DFT results

With optB88-vdW, we obtain for Se6 Sn1 Zr2 in P-31m a cell volume of 236.1 Å³, a number of atoms in the cell of 9 and a volume per atom of 26.23 Å³. Calculations on F1 H4 K5 in Immm with hybrid DFT (HSE06) yield a cell volume of 438.4 Å³, a number of atoms in the cell of 20 and a volume per atom of 21.92 Å³. Calculations on Cl6 Cs3 In1 in R-3 with hybrid DFT (HSE06) yield a cell volume (hexagonal axes, 30 atoms) of 1140 Å³. Calculations on L12 Ni3Ge with PET-OMat-S (machine-learned potential) yield a cell volume of 45.43 Å³ and a number of atoms in the cell of 4. With DFT-LDA, we obtain for Bi1 Br3 Mg2 Pb1 in P4/mmm a cell volume (7 atoms) of 204.2 Å³. With r2SCAN+U+rVV10, we obtain for Br6 Mn1 Po1 in P-31c a cell volume (Z = 2) of 508.6 Å³. Calculations on B2 La2 Ni1 Pd1 Rh4 in I4/mmm with hybrid DFT (HSE06) yield a cell volume of 302.5 Å³, a number of formula units Z of 2 and a volume per atom of 15.13 Å³. Calculations on Ca2Zn2Sb2O in P63/mmc with DFT (r2SCAN) yield a cell volume of 312.3 Å³ and a number of atoms in the cell of 14. With DFT (r2SCAN), we obtain for monoclinic Gd2MoO6 a cell volume (Z = 8) of 952.6 Å³. Calculations on Bi1 Li1 O3 in R-3c with MACE-MPA-0 (machine-learned potential) yield a cell volume (hexagonal axes, 30 atoms) of 374.8 Å³. With DFT (PBEsol), we obtain for NbTa3O8 in C2/m a cell volume (24 atoms) of 280.3 Å³ and a volume per atom of 11.68 Å³. Calculations on Fe5 Mn1 Tl4 in P4/mmm with PET-OMat-S (machine-learned potential) (remark: doubtful: it relaxed to a cell whose proportions differ from the given one's by over 8%) yield a cell volume of 169.1 Å³ and a number of atoms in the cell of 10.